Calculated properties

crystal; space group; functional; remark; result
Rb4Cu3FeF12; Amm2, orthorhombic; PBE+U; -; "conventional cell volume (40 atoms) 606.4 Å³; volume per atom 15.16 Å³"
VGaCo2; P4/mmm, tetragonal; HSE06; -; "conventional cell volume 48.79 Å³; number of formula units Z 1"
Zr3In; Pm-3n; r2SCAN-L; -; "conventional cell volume 180.3 Å³; number of atoms in the cell 8"
MnGeF8; Imm2, orthorhombic; r2SCAN+U; -; "volume of the unit cell 224.8 Å³; number of atoms in the cell 20"
Hf3S; Cmcm; r²SCAN; -; "cell volume 301.3 Å³; number of atoms in the cell 16"
Mn4HgSeTe4; I-4; r²SCAN; not the ground state; "volume of the conventional unit cell 628.1 Å³; number of formula units Z 2; volume per atom 31.41 Å³"
KLiSe; Pnma, orthorhombic; r²SCAN; -; "unit cell volume 288.9 Å³; number of formula units Z 4"
Ca5CAs2; P21/c, monoclinic; r²SCAN; -; "cell volume 1227 Å³; number of formula units Z 6"
Al6P2As3Sb; Cm, monoclinic; r²SCAN; -; "unit-cell volume 553.0 Å³; number of atoms in the cell 24"
Ca6Zn2O; P21/c, monoclinic; r²SCAN; -; volume of the conventional unit cell (18 atoms) 493.6 Å³
AgCu; Pm-3m, cubic; MACE-MPA-0 (machine-learned potential); -; "unit cell volume 30.28 Å³; number of atoms in the cell 2"
Hf2RuPdBi2; I-42d; PET-OMat-S (machine-learned potential); -; "cell volume V 537.8 Å³; number of formula units Z 4"
In4AsSb3; Amm2, orthorhombic; r²SCAN; -; "unit cell volume 536.6 Å³; number of formula units Z 2"
SrCaSi; P-62m, hexagonal; GAM; -; cell volume V (Z = 3) 274.6 Å³
Rb3V3O8; P-3m1, trigonal; r²SCAN; -; "unit cell volume (Z = 1) 219.7 Å³; volume per atom 15.69 Å³"
SrPbTi2O6; Amm2, orthorhombic; r²SCAN; -; "cell volume (20 atoms) 247.6 Å³; volume per atom 12.38 Å³"
Sr3Ga2O6; I4/mmm; GGA-PBEsol; -; "volume of the unit cell (Z = 2) 296.0 Å³; volume per atom 13.46 Å³"
C14H4N4O2S2; P21/c, monoclinic; r2SCAN+rVV10; -; unit cell volume (Z = 2) 571.5 Å³
MgPt(CN)2; Immm, orthorhombic; r²SCAN; -; "unit cell volume 163.1 Å³; number of formula units Z 2"
Zn2GeSiAs4; I-4, tetragonal; MS1; -; "unit-cell volume 354.7 Å³; number of atoms in the cell 16"
YWN3; Pna21, orthorhombic; r²SCAN; -; "unit cell volume (Z = 4) 240.8 Å³; volume per atom 12.04 Å³"
rocksalt MgS; Fm-3m, cubic; GGA-PBEsol; -; "unit cell volume 139.0 Å³; number of atoms in the cell 8"
Ba4S3O; Pm-3m; GGA-PBEsol; -; "unit-cell volume 236.0 Å³; number of atoms in the cell 8"
Tl4C2SeS5; C2, monoclinic; GGA-PBEsol; -; "unit cell volume 582.0 Å³; number of formula units Z 2"
Tl2HfO3; P21/m, monoclinic; r²SCAN; -; "unit cell volume (12 atoms) 236.5 Å³; volume per atom 19.71 Å³"
Tl2PtCl5Br; I4mm; r²SCAN; -; "volume of the conventional unit cell 490.4 Å³; number of atoms in the cell 18"
Y2Zn6Ga; P-3m1, trigonal; PET-MAD-S 1.6 (machine-learned potential); -; "unit cell volume 159.6 Å³; number of formula units Z 1"
HfPb2GeO8; Pmmm; r2SCAN-L; -; "volume of the unit cell 151.9 Å³; number of formula units Z 1; volume per atom 12.66 Å³"
Gd3In5O12; Ia-3d, cubic; r²SCAN; -; conventional cell volume (160 atoms) 2243 Å³
Al2B3N4As; Cm, monoclinic; GGA-PBEsol; -; "cell volume 179.8 Å³; number of atoms in the cell 20"
In8P4As3Sb; P3m1; PET-MAD-S 1.6+D3(BJ) (machine-learned potential); -; "volume of the conventional unit cell (16 atoms) 437.8 Å³; volume per atom 27.36 Å³"
Au2PbPSb; Amm2; SevenNet-0 (machine-learned potential); -; volume of the conventional unit cell (20 atoms) 528.2 Å³